strontium zinc nitride SrZn$_2$N$_2$ (space group P-3m1, #164); HSE06 hybrid DFT; magnetic moment 0.00 μB per formula unit
KNaGdTaO5 (space group P4/nmm); r2SCAN meta-GGA; magnetic moment 7.00 μB per formula unit
BaPd3H6 (space group P6/mmm); r2SCAN meta-GGA; magnetic moment 0.00 μB per formula unit
lead rhodium fluoride PbRhF$_6$ (space group R-3m, #166); r2SCAN+rVV10 (remark: another spin order may be lower); magnetic moment 1.01 μB per formula unit
TlSnVO4 (space group R3m); r2SCAN+rVV10; magnetic moment 0.00 μB per formula unit
titanium cobalt selenide TiCo$_2$Se$_3$ (space group P2$_1$/m, #11); HSE06 hybrid DFT (remark: other calculations of this phase find no net moment); magnetic moment 4.00 μB per formula unit
Bi$_4$SbS$_7$ (space group Cm, #8); r2SCAN+rVV10; magnetic moment 0.00 μB per formula unit
vanadium silicide V$_5$Si$_3$ (space group C2/m, #12); r2SCAN meta-GGA (remark: the magnetic order is undecided); magnetic moment 0.00 μB per formula unit
NiSnP$_2$O$_8$ (space group Pmc2$_1$, #26); PBE+U (remark: another spin order may be lower); magnetic moment 2.00 μB per formula unit
manganese zinc nickel oxide MnZnNi$_4$O$_8$ (space group F-43m, #216); r2SCAN meta-GGA (remark: another spin order may be lower); magnetic moment 9.00 μB per formula unit
MgMnTeO$_6$ (space group P312, #149); HSE06 hybrid DFT; magnetic moment 0.00 μB per formula unit
CuSiO$_3$ (space group Pmma, #51); DFT-LDA (remark: not the ground state); magnetic moment 1.0 μB per formula unit